Computed values

UHSI (space group R3m) was studied in r2SCAN+rVV10, where its effective density of states in the valence band at room temperature equals 5.6e+20 per cm³, its valence-band separation Ev1 − Ev2 within the VBM spin channel equals 0.02 eV and its separation of the valence-band edges of the two spin channels equals 1.29 eV. Within r²SCAN, Ca3Sm2PuN6 (space group C2/m, no. 12) is found to have an effective density of states in the valence band at room temperature of 4e+19 per cm³, a valence-band separation Ev1 − Ev2 within the VBM spin channel of 0.74 eV and a separation of the valence-band edges of the two spin channels of 0.97 eV. Within r2SCAN+U+rVV10, KTiSnCl6 (space group C2/c, no. 15) is found to have an effective density of states in the valence band at room temperature of 4e+20 per cm³, a valence-band separation Ev1 − Ev2 within the VBM spin channel of 0.00 eV and a separation of the valence-band edges of the two spin channels of 0.76 eV. Within r²SCAN, RbNbF5 (space group C2/c, no. 15) is found to have an effective density of states in the valence band at room temperature of 1.3e+21 per cm³ and a valence-band separation Ev1 − Ev2 within the VBM spin channel of 0.00 eV. Within r2SCAN+rVV10, NaPuCl5 (space group C2/c, no. 15) is found to have an effective density of states in the valence band at room temperature of 1.3e+20 per cm³, a valence-band separation Ev1 − Ev2 within the VBM spin channel of 0.23 eV and a separation of the valence-band edges of the two spin channels of 0.48 eV. NiTcF6 (space group R-3, no. 148) was studied in r2SCAN+U, where its effective density of states in the valence band at room temperature equals 8.1e+20 per cm³, its valence-band separation Ev1 − Ev2 within the VBM spin channel equals 0.04 eV and its separation of the valence-band edges of the two spin channels equals 1.71 eV.